First-principles data

1. NaFeO3 (Pm-3m): DFT (r2SCAN) conventional cell volume 50.70 Å³, number of formula units Z 1, volume per atom 10.14 Å³
2. cesium lithium tungstate (I-4, tetragonal): WC unit-cell volume (14 atoms) 306.4 Å³, volume per atom 21.89 Å³
3. C15 MgCu2: DFT (r2SCAN) cell volume 337.0 Å³, number of atoms in the cell 24
4. alumina (R-3, rhombohedral): MACE-MPA-0+D3(BJ) (machine-learned potential) cell volume (hexagonal axes) 269.8 Å³, number of formula units Z 6
5. CuSn4 (Ccce): hybrid DFT (HSE06) cell volume V 479.8 Å³, number of formula units Z 4
6. GaAlN2 (R3m): DFT (r2SCAN) volume of the unit cell (hexagonal axes, 12 atoms) 131.0 Å³
7. zinc blende tantalum carbide: DFT (LDA) cell volume 107.9 Å³, number of formula units Z 4, volume per atom 13.49 Å³
8. KNa2BiBr6 (R3, rhombohedral): hybrid DFT (HSE06) volume of the conventional unit cell (hexagonal axes) 1041 Å³, number of formula units Z 3
9. Rb2LiAlH6 (Fm-3m, cubic): DFT (r2SCAN) unit cell volume 523.2 Å³, number of atoms in the cell 40, volume per atom 13.08 Å³
10. elpasolite Cs2KCrF6: MACE-MPA-0 (machine-learned potential) cell volume V (40 atoms) 795.5 Å³, volume per atom 19.89 Å³
11. LaNiO3 (R-3c): DFT (PBEsol) cell volume (hexagonal axes, Z = 6) 329.0 Å³, volume per atom 10.97 Å³
12. Ge3Si3N8 (Pm, monoclinic): DFT (PBEsol) volume of the unit cell 159.5 Å³, number of formula units Z 1, volume per atom 11.39 Å³
13. Ba3Sc2Cu2O5S2 (I4/mmm): hybrid DFT (HSE06) unit cell volume 466.4 Å³, number of atoms in the cell 28
14. Cu2SnP2 (P-3m1, trigonal): SevenNet-0 (machine-learned potential) cell volume (Z = 1) 86.26 Å³
15. NbMoCH (P4/mmm, tetragonal): DFT (r2SCAN) cell volume V (Z = 1) 40.80 Å³
16. NbCoAs (Pnma, orthorhombic): DFT (r2SCAN) cell volume (12 atoms) 167.2 Å³
17. Sn2Ge3SiN8 (Cm, monoclinic): PET-OMAD-S (machine-learned potential) volume of the unit cell 300.8 Å³, number of formula units Z 2, volume per atom 10.74 Å³
18. MgTb4Ni (F-43m, cubic): DFT (PBE) cell volume V 2540 Å³, number of formula units Z 16, volume per atom 26.46 Å³
19. Ti3Rh3Pt3CuPd2 (P-1): DFT (r2SCAN) volume of the unit cell 171.8 Å³, number of atoms in the cell 12, volume per atom 14.31 Å³
20. TiWAs2 (Pmc2_1, orthorhombic): PET-OMAD-S (machine-learned potential) unit cell volume 130.1 Å³, number of formula units Z 2
21. SrLaS2F (P4/nmm, tetragonal): PET-MAD-S 1.6 (machine-learned potential) unit cell volume (10 atoms) 242.6 Å³
22. PtCu2Al (F-43m, cubic): r2SCAN+rVV10 unit cell volume 207.3 Å³, number of atoms in the cell 16
23. LaIr2Ge2 (P4/nmm, tetragonal): DFT (r2SCAN) cell volume V 187.0 Å³, number of atoms in the cell 10
24. celestine (strontium sulfate): HSE06+D3 unit cell volume 301.2 Å³, number of atoms in the cell 24, volume per atom 12.55 Å³
25. Fe6C3N2 (R-3m): hybrid DFT (HSE06) (remark: doubtful: a missing or small moment may come from starting with too little spin, or none) cell volume (hexagonal axes) 290.0 Å³, number of atoms in the cell 33, volume per atom 8.787 Å³
26. BaSrSnS4 (P2_1/m, monoclinic): DFT (r2SCAN) cell volume 402.8 Å³, number of atoms in the cell 14
27. NbNi3Ge2 (P63/mmc): AM05 conventional cell volume 152.7 Å³, number of atoms in the cell 12
28. NiAg2Zn3 (P4/mmm, tetragonal): SevenNet-0 (machine-learned potential) cell volume V 88.75 Å³, number of formula units Z 1
29. PaNp4S10 (I4/m, tetragonal): DFT (r2SCAN) cell volume V 690.3 Å³, number of atoms in the cell 30, volume per atom 23.01 Å³
30. Sm2Co5B4 (Fmmm, orthorhombic): DFT (r2SCAN) unit cell volume 505.1 Å³, number of atoms in the cell 44
31. ordered Sn0.2Si0.8C (P3m1, trigonal): PET-OMat-S (machine-learned potential) unit cell volume 116.1 Å³, number of atoms in the cell 10, volume per atom 11.61 Å³
32. GeSi5N8 (Pm, monoclinic): SevenNet-0+D3(BJ) (machine-learned potential) volume of the unit cell 150.5 Å³, number of formula units Z 1